[PBE] rhombohedral Li7Sn (R-3m): unit-cell volume (hexagonal axes, 48 atoms) = 902.4 Å³
[PBEsol] tetragonal TaFeRh6 (P4/mmm): unit-cell volume = 110.7 Å³, number of atoms in the cell = 8
[r2SCAN+U] MnVO3-I: unit-cell volume (Z = 2) = 106.2 Å³, volume per atom = 10.62 Å³
[r2SCAN] NaLi3WO5 (P-1): cell volume = 198.6 Å³, number of atoms in the cell = 20
[r2SCAN] cubic TaRhGe (F-43m): cell volume V = 209.5 Å³, number of formula units Z = 4, volume per atom = 17.46 Å³
[r2SCAN+rVV10] cubic Xe (Fm-3m): cell volume (4 atoms) = 229.2 Å³, volume per atom = 57.30 Å³
[PET-OMAD-S (machine-learned potential)] orthorhombic WMoRu3Rh3 (Amm2): unit cell volume = 220.5 Å³, number of formula units Z = 2
[r2SCAN] monoclinic RbAsS2 (Cc): cell volume V (Z = 4) = 516.2 Å³